Simulation summary

melilite-type distrontium zinc disilicate, vacancy on the Sr sublattice (V_{Sr}); r2SCAN with HSE06 band edges (remark: further charges may be stable); number of unpaired electrons per defect of charge -1: 1; number of unpaired electrons per defect of charge -2: 0.00
Zr2NiRuSb2 [I-42d], holes; HSE06 + SOC; Seebeck coefficient (1e+18 cm⁻³ doping, 900 K): 260 μV/K; Seebeck coefficient (1e+19 cm⁻³ doping, 900 K): 529 μV/K; Seebeck coefficient (1e+20 cm⁻³ doping, 900 K): 353 μV/K; Seebeck coefficient (1e+21 cm⁻³ doping, 900 K): 190 μV/K
orthorhombic Ag₂Ca [Imma, orthorhombic]; r2SCAN; average Ca vibrational frequency ω_av: 140 cm^-1; average Ag vibrational frequency ω_av: 95 cm^-1
Li3AlF6 [Pna21], O on F's site, site 4a at 0.01 0.41 0.66, in the growth that favours it most; r2SCAN with HSE06 band edges; defect formation energy at the valence band maximum (q = +1): 0.01 eV; defect formation energy at the valence band maximum (q = 0): 2.02 eV; defect formation energy at the valence band maximum (q = -1): 6.51 eV
LaAuAs [P63/mmc]; r2SCAN; frequency of the lowest Γ-point optical mode (negative values denote imaginary frequencies): -34.73 cm^-1
rhombohedral Ni₃MgF₈ [R-3m, rhombohedral], evaluated at temperature T = 300 K; r2SCAN+U+rVV10; third- to second-order force ratio F_3/F_2 in percent at classical thermal displacements: 21; 4ph percentage of the scattering rate of heat-carrying modes: 9; percent of lattice heat conduction due to interband phonon tunneling: 4
beta-WLa₂O₆ [P2₁2₁2₁, orthorhombic], holes; r2SCAN + SOC (remark: The holes are so heavy that they may hop rather than move in bands, which the calculation assumes); Seebeck coefficient (1e+18 cm⁻³ doping, 900 K): 826 μV/K; Seebeck coefficient (1e+19 cm⁻³ doping, 900 K): 628 μV/K; Seebeck coefficient (1e+20 cm⁻³ doping, 900 K): 429 μV/K; Seebeck coefficient (1e+21 cm⁻³ doping, 900 K): 233 μV/K
monoclinic PrTaO₄ (praseodymium orthotantalate) [P2₁/c, monoclinic]; r2SCAN; stiffness matrix element C11: 197 GPa; stiffness matrix element C12: 90.7 GPa; stiffness matrix element C13: 84.1 GPa; stiffness matrix element C22: 295 GPa; stiffness matrix element C23: 133 GPa; stiffness matrix element C33: 280 GPa